{"formula": "cubic AlP(110)/cubic AlAs(110)", "xc": "r²SCAN+rVV10", "remark": "this method missed its lab check", "conduction-band offset (AlP minus AlAs) [eV]": -0.46}
{"formula": "trirutile Bi2MgO6(100)/rhombohedral Al2O3(01-12)", "xc": "r²SCAN+rVV10 with HSE06 band edges", "conduction-band offset (Bi2MgO6 minus Al2O3) [eV]": -6.10}